DFT results

[SevenNet-l3i5 (machine-learned potential)] cubic Ba4Zr3PbO12 (space group Im-3m, cubic): cell volume V (Z = 2) = 624.1 Å³
[MACE-MPA-0 (machine-learned potential)] orthorhombic HfCoAl2 (space group Cmcm, orthorhombic): cell volume V (Z = 4) = 246.3 Å³
[MACE-MPA-0 (machine-learned potential)] tetragonal MnRuCo2Pt2Ni2 (space group P4/mmm, tetragonal): cell volume V (16 atoms) = 209.0 Å³, volume per atom = 13.07 Å³
[PET-OMAD-S (machine-learned potential)] rhombohedral Lu2Al2GaN5 (space group R-3m, rhombohedral): cell volume V (hexagonal axes, 30 atoms) = 308.9 Å³